Simulation summary

According to the study of adsorption in HSE06 (starting from r²SCAN's structures), Ti₅Ir(010) surface in Cmmm, No. 65 has an E_ads(H) from HSE06 of -1.218 eV.
At the the study of adsorption in HSE06 (starting from r²SCAN's structures) level, Hf₂Zn₃Al(0001) surface in R3̄m, No. 166 shows an E_ads(H) from HSE06 of -0.78 eV.